First-principles data

Crystal & Space group & Case & Theory & Result \\
\hline
layered hexagonal MgMoN$_{2}$(0001) grown on hexagonal MoSe$_{2}$(0001) & - & - & r²SCAN+rVV10 with HSE06 band edges & E$_{v}$(film) - E$_{v}$(substrate) 1.11 eV; E$_{c}$(film) - E$_{c}$(substrate) 0.99 eV \\
CrCoAs & No. 189 & - & r2SCAN meta-GGA & imaginary part of the interband dielectric function at 3 eV 14; imaginary part of the interband dielectric function at 5 eV 8.1 \\
C$_{14}$H$_{14}$O$_{2}$S$_{2}$ & No. 2 & - & r²SCAN+rVV10 & electron m* at 4° relative to [101] 3.8 m₀; electron m* at 19° relative to [1−1−1] 10 m₀; electron m* at 29° relative to [110] 19 m₀ \\
TlBiSnS3 & P21/m & - & r²SCAN+rVV10 & main component V$_{zz}$ of the EFG tensor at Tl -5.72 ×10²¹ V/m²; EFG asymmetry parameter η at the Tl site 0.39; main component V$_{zz}$ of the EFG tensor at Bi -6.32 ×10²¹ V/m²; EFG asymmetry parameter η at the Bi site 0.76; magnitude of the Bi quadrupole coupling constant 64.5 MHz; highest nuclear quadrupole resonance frequency of bismuth 10.2 MHz \\
Ba$_{3}$BiZr$_{2}$O$_{9}$ & No. 164 & - & r2SCAN meta-GGA & magnetic moment per atom 0.07 μB/atom \\
AgCd$_{2}$BS$_{4}$ & No. 31 & - & r2SCAN meta-GGA & magnetic moment per atom 0.00 μB/atom \\
Cu$_{4}$NiSi$_{2}$S$_{7}$ & No. 1 & calculated at 300 K & r2SCAN meta-GGA & frequency below which phonons contribute 50% of κ$_{L}$ in 100 nm grains 48 1/cm; frequency below which phonons contribute 90% of κ$_{L}$ in 100 nm grains 71 1/cm \\
TbRhSn & P-62m & - & r2SCAN meta-GGA & total DOS at the Fermi energy calculated with SOC 0.66 per eV per atom \\
Ge$_{2}$Te$_{2}$S & No. 36 & - & r²SCAN+rVV10 & cell volume per atom 25.6 Å3/atom \\
ordered CaHf$_{0.5}$Ti$_{0.5}$O$_{3}$ & No. 14 & negative charge carriers (e⁻) & HSE06 + spin-orbit coupling & absolute Seebeck coefficient S(T = 900 K) at doping level N = 1e+18 cm⁻³ -784 μV K⁻¹; absolute Seebeck coefficient S(T = 900 K) at doping level N = 1e+19 cm⁻³ -585 μV K⁻¹; absolute Seebeck coefficient S(T = 900 K) at doping level N = 1e+20 cm⁻³ -389 μV K⁻¹; absolute Seebeck coefficient S(T = 900 K) at doping level N = 1e+21 cm⁻³ -200 μV K⁻¹ \\
PbTiS$_{2}$ & No. 166 & - & r2SCAN meta-GGA & B$_{0}$ 53 GPa \\
CaLa$_{2}$Ni$_{4}$Ga$_{2}$(0 1 0) surface & No. 12 & 4.1 Å thick film & r2SCAN meta-GGA & average nearest-neighbor distance ⟨d$_{NN}$⟩ 2.472 Å; extent of the slab's atomic coordinates along the surface normal 2.870 Å; shortest interatomic distance 2.340 Å \\
Ni6SnSe2 & I4mm & - & r2SCAN meta-GGA & Ni-3d N(E$_{F}$) per eV per Ni atom 0.56; Sn-5s N(E$_{F}$) per eV per Sn atom 0.017; Sn-5p N(E$_{F}$) per eV per Sn atom 0.21; Se-4p N(E$_{F}$) per eV per Se atom 0.34 \\
Fe2Zn & I4/mmm & - & r2SCAN meta-GGA & smallest iron–iron separation d$_{min}$ 2.44 Å; minimum Fe–Zn interatomic distance 2.57 Å \\
HoTl & No. 221 & - & r2SCAN meta-GGA & r2SCAN electron-phonon resistivity at 300 K in the lowest-resistivity direction 33.42 μΩ-cm \\
manganese(III) carbonate & No. 1 & - & r²SCAN+U & electron band mass 2.60 m₀ \\